Computed values

When orthorhombic Nd2SnS5 (No. 55) (600 K) is calculated with DFT (r2SCAN), the lattice thermal conductivity (κl) along [100] is 0.99 W/m·K, the LTC along the b-axis is 1.3 W/m·K and the phonon thermal conductivity parallel to c is 2.0 W/m·K.
We ran DFT (r2SCAN) on NbPt3Al2 (P4/mmm) and found that its absorptive part of the interband relative permittivity at 3 eV is 15 and its absorptive part of the interband relative permittivity at 5 eV is 8.1.
When CaIrAsO6 (P-31c) is calculated with r²SCAN shifted to the HSE06 gap, the refractive index n (λ → ∞) is 2.83, the optical dielectric constant is 7.98, the optical anisotropy Δn in the long-wavelength limit is 1.060, the Δn at 589 nm is 1.752 and the photon energy hν at the 1 per micron onset of direct absorption is 1.43 eV.
We ran DFT (r2SCAN) on B33 ZrAl (021) (top layer Al, then Zr) and found that its vertical relaxation of surface aluminum (negative towards the centre of the slab) is -0.03 angstrom.
When monoclinic BaMgCrF7 (No. 14) is calculated with r²SCAN+U, the saturation magnetisation μ_0M_s is 0.27 T.
When Zr3IrNi3Si5 (R3m) is calculated with MACE-MPA-0 (machine-learned potential), the elastic constant C44 is 6.82 GPa, the ν_VRH is 0.436, the speed of sound (longitudinal, polycrystalline) is 4.660 km/s, the shear sound speed (polycrystalline) is 1.567 km/s and the θD from elastic constants is 208.8 K.
We ran r²SCAN+rVV10 with HSE06 band edges on the BAs (111)B (F-43m)/NaErS2 (0001) (R-3m) heterojunction (remark: 4f levels left out) and found that its valence band offset of the film with respect to the substrate is 0.48 eV and its conduction band offset of the film with respect to the substrate is -0.90 eV.
When tetragonal FeBe3 (No. 123) (under uniaxial strain of +0.8% in the [110] direction) is calculated with DFT (r2SCAN) (remark: not the ground state), the net magnetization is 0.0 μB per atom.
When orthorhombic NdLuSc2O6 (No. 31) is calculated with DD-RSH-CAM (remark: 4f levels left out), the calculated VBM–CBM gap is 7.6 eV.
When orthorhombic Ba6Au5Ge (No. 65) is calculated with DFT (r2SCAN), the unscreened Drude plasma energy is 2.59 eV, the minimum Drude plasma frequency over polarization directions is 2.19 eV, the ħω of the lowest plasmon is 8.88 eV, the plasmonic quality factor −ε1/ε2 at 633 nm is 0.65, the solar absorptance of an opaque sample is 46 % and the daylight transmittance of a 10 nm film is 58 %.
When tetragonal WNi4 (No. 87) is calculated with DFT (r2SCAN), the smallest nickel–nickel separation d_min is 2.51 angstrom and the W–Ni nearest-neighbor distance is 2.52 angstrom.
We ran HSE06 with spin–orbit coupling on valence-band holes in monoclinic Ba2CaGa2P4 (No. 12) and found that its largest ratio of power factor to scattering time at 300 K is 23 ×10¹⁰ W/(m K² s), its largest ratio of power factor to scattering time at 600 K is 41 ×10¹⁰ W/(m K² s) and its largest ratio of power factor to scattering time at 900 K is 54 ×10¹⁰ W/(m K² s).